Computed values

- monoclinic V2AgBr8 (space group C2/m): r²SCAN+U+rVV10 energy above the hull (EAH) 108 meV/atom, D(E_F) 0.48 per eV per atom, unenhanced Sommerfeld coefficient γ 12.5 mJ/(mol K²), volumetric mass density 4.13 g/cc
- orthorhombic SnNiEr (space group Pnma): r²SCAN (remark: 4f levels left out) energy above the hull (EAH) 0.0 meV/atom, D(E_F) 0.50 per eV per atom, unenhanced Sommerfeld coefficient γ 3.54 mJ/(mol K²), volumetric mass density 9.70 g/cc, DFT+SOC formation energy -0.709 eV atom⁻¹
- SrMgSi (space group Pnma): r²SCAN molar heat capacity at constant volume at 50 K 18.6 J/(mol K), molar heat capacity at constant volume at 100 K 45.0 J/(mol K), molar heat capacity at constant volume at 200 K 64.5 J/(mol K), molar heat capacity at constant volume at 298 K 69.9 J/(mol K), molar heat capacity at constant volume at 600 K 73.5 J/(mol K), molar heat capacity at constant volume at 1000 K 74.4 J/(mol K)
- orthorhombic CaCl2·2H2O (space group Pbcn): r²SCAN+rVV10 molar heat capacity at constant volume at 50 K 41.4 J/(mol K), molar heat capacity at constant volume at 100 K 81.9 J/(mol K), molar heat capacity at constant volume at 200 K 126.9 J/(mol K), molar heat capacity at constant volume at 298 K 147.6 J/(mol K), molar heat capacity at constant volume at 600 K 172.8 J/(mol K), molar heat capacity at constant volume at 1000 K 187.2 J/(mol K) [expt.: heat capacity = 176 J/(mol K) for CaCl2(H2O)2 (298 K)]
- orthorhombic ordered PtSe0.5S0.5 (space group Fmmm): PBEsol average linear thermal expansion coefficient at 300 K 3.039 ppm/°C, thermodynamic Grüneisen parameter γ_th at 300 K 0.586, C_p at 300 K 45.16 J/(mol K), entropy S at T = 298.15 K 63.82 J/(mol K)
- tetragonal Ni2HfSi2 (space group I4/mmm): r²SCAN energy above the hull (EAH) 0.0 meV/atom, cohesive energy 5.78 eV atom⁻¹, D(E_F) 0.47 per eV per atom, unenhanced Sommerfeld coefficient γ 5.50 mJ/(mol K²), volumetric mass density 8.76 g/cc, DFT+SOC formation energy -0.771 eV atom⁻¹
- triclinic AuY3S6 (space group P-1): r²SCAN molar heat capacity at constant volume at 50 K 61 J/(mol K), molar heat capacity at constant volume at 100 K 137 J/(mol K), molar heat capacity at constant volume at 200 K 207 J/(mol K), molar heat capacity at constant volume at 298 K 228 J/(mol K), molar heat capacity at constant volume at 600 K 244 J/(mol K), molar heat capacity at constant volume at 1000 K 247 J/(mol K)
- orthorhombic Pt2PdMgO6 (space group Cmmm): r²SCAN S_vib(50 K) 9 J/(mol K), S_vib(100 K) 37 J/(mol K), S_vib(200 K) 105 J/(mol K), S_vib(298 K) 168 J/(mol K), S_vib(600 K) 313 J/(mol K), S_vib(1000 K) 433 J/(mol K)
- hexagonal GaZrPt2 (space group P63/mmc): r²SCAN energy above the hull (EAH) 0.0 meV/atom, cohesive energy 6.06 eV atom⁻¹, D(E_F) 0.52 per eV per atom, unenhanced Sommerfeld coefficient γ 4.92 mJ/(mol K²), volumetric mass density 13.29 g/cc, DFT+SOC formation energy -1.075 eV atom⁻¹
- tetragonal GaZn2AgS4 (space group I-42m): r²SCAN molar heat capacity at constant volume at 50 K 55.2 J/(mol K), molar heat capacity at constant volume at 100 K 107.2 J/(mol K), molar heat capacity at constant volume at 200 K 162.4 J/(mol K), molar heat capacity at constant volume at 298 K 180.8 J/(mol K), molar heat capacity at constant volume at 600 K 194.4 J/(mol K), molar heat capacity at constant volume at 1000 K 197.6 J/(mol K)
- tetragonal Cu8Si (space group I4/mmm): r²SCAN energy above the hull (EAH) 16 meV/atom, cohesive energy 4.01 eV atom⁻¹, D(E_F) 0.28 per eV per atom, unenhanced Sommerfeld coefficient γ 6.03 mJ/(mol K²), volumetric mass density 8.60 g/cc
- orthorhombic Ag4SbS4 (space group Cmcm): r²SCAN energy above the hull (EAH) 102 meV/atom, cohesive energy 2.96 eV atom⁻¹, D(E_F) 0.17 per eV per atom, unenhanced Sommerfeld coefficient γ 3.60 mJ/(mol K²), volumetric mass density 5.46 g/cc, DFT+SOC formation energy -0.086 eV atom⁻¹